Calculated properties

We ran strained cells' stresses (r2SCAN+rVV10) on ScInS3 [Fddd] (temperature: 600, bands: hse06, carriers: holes, doping: 19) and found that its input longitudinal modulus for the AMSET calculation is 101 GPa.